Formula  Symmetry  System  Functional  Work function [eV]
SrPdIn  Pnma  (210) surface  DFT (r2SCAN)  3.18
Sr$_{3}$Pd$_{4}$Sb$_{4}$  Immm  (103) facet  DFT (r2SCAN)  3.33
LaPt2Cu3  Cmmm  (001) surface, ending in Pt2Cu over LaCu2  DFT (r2SCAN)  4.95
ScCu  Cmcm  (010) facet  DFT (r2SCAN)  3.53